DFT results

With r2SCAN meta-GGA, we obtain for FeThTe (F-43m) a net magnetic moment of 0.00 μB per formula unit.
With AM05, we obtain for orthorhombic FeNdO3 (Pnma) (remark: in its own antiferromagnetic order; 4f moments left out) a net magnetic moment of 0.00 μB per formula unit.
Calculations on orthorhombic Al2Ca (Imma) with r2SCAN meta-GGA yield a net magnetic moment of 0.00 μB per formula unit.
Calculations on orthorhombic Al2PtMg (Cmcm) with r2SCAN meta-GGA yield a net magnetic moment of 0.00 μB per formula unit.
Calculations on hexagonal Fe6Si2P (P-62m) with DFT (PBE) yield a net magnetic moment of 11.2 μB per formula unit.
Calculations on hexagonal NbTaN2 (P-6m2) with r2SCAN meta-GGA yield a net magnetic moment of 0.00 μB per formula unit.
Calculations on spinel Cr2ZnS4 with vdW-DF-cx (remark: in its own antiferromagnetic order) yield a net magnetic moment of 0.00 μB per formula unit.
With r2SCAN meta-GGA, we obtain for Bi3Ga5O12 (Ia-3d) a net magnetic moment of 0.00 μB per formula unit.